Computed values

We ran HSE06 on guanine (C5H5N5O) (P21/c) and found that its computed E_g (direct) is 3.92 eV and its computed SOC-corrected band gap is 3.92 eV.

When orthorhombic CaFe2Ga (Pmma, orthorhombic) is calculated with r2SCAN, the DOS at the Fermi level is 0.60 per eV per atom.

When 1T-TiTe2 (P-3m1) (on the lattice of TaTe2) is calculated with HSE06+D3(BJ), the minimum optical phonon frequency ω_min at the Γ point (imaginary modes negative) is 108.6 cm-1.

When Pnma NdBO3(011) with a P63/mmc MoS2(0001) overlayer is calculated with r²SCAN+rVV10, the work of separation W_sep is 0.44 J/m², the shortest interatomic distance across the interface is 3.15 angstrom and the interface dipole barrier is 0.29 eV.

We ran vdW-DF2 on orthorhombic PbMgF4 (Cmcm, orthorhombic) and found that its mean atomic volume is 14.7 Å³/atom.

We ran r2SCAN on orthorhombic Rh2TaGe (Cmcm, orthorhombic) and found that its rhodium 4d density of states at the Fermi energy per eV per rhodium atom is 0.29, its tantalum 5d density of states at the Fermi energy per eV per tantalum atom is 0.43, its germanium 4s density of states at the Fermi energy per eV per germanium atom is 0.021 and its germanium 4p density of states at the Fermi energy per eV per germanium atom is 0.19.

When tetragonal Ba3SnRuO7 (I4mm, tetragonal) is calculated with r2SCAN (remark: metallic, and in good metals electrons carry most of the heat), the B/G is 1.95, the longitudinal wave speed c_L is 5.59 km/s, the S-wave velocity V_S is 3.09 km/s, the Debye-averaged speed of sound is 3.44 km/s, the Debye temperature θ_D is 416 K and the κ_min is 1.1 W/mK.

We ran r²SCAN+rVV10 on orthorhombic BaGdAgSe2S (Cmcm, orthorhombic) and found that its formation energy relative to the convex hull is 0.0 meV atom⁻¹, its atomization energy per atom is 4.88 eV atom⁻¹ and its density ρ is 6.34 g cm⁻³.

When hexagonal W3MoSe4S4 (P-6m2, hexagonal) is calculated with r²SCAN+rVV10 shifted to the HSE06 gap, the computed energy difference ΔE (absorption onset minus band gap) is 0.78 eV, the absorption threshold for vertical transitions at α = 10 μm⁻¹ is 2.24 eV, the direct optical absorption coefficient α at λ = 589 nm is 7.9 per μm and the ideal solar cell efficiency for a 0.5 μm thick absorber with direct absorption only is 13.6 %.

When monoclinic Ge3As2P (C2/m, monoclinic) is calculated with HSE06 with spin–orbit coupling, the intrinsic S at T = 600 K (DOS scattering model) is 225 μV K⁻¹ and the intrinsic S at T = 900 K (DOS scattering model) is 265 μV K⁻¹.

When tetragonal AgZn2GaS4(110) surface (I-42m, tetragonal) (terminated by S over 2 Zn, from the bulk band edges) is calculated with r2SCAN, the VBM depth below vacuum is 6.32 eV.

We ran r2SCAN on tetragonal Pd12Cu3Al (P4/mmm, tetragonal) and found that its spectral reflectance R(λ) at 450 nm is 62 %, its spectral reflectance R(λ) at 550 nm is 66 %, its spectral reflectance R(λ) at 633 nm is 69 % and its spectral reflectance R(λ) at 650 nm is 69 %.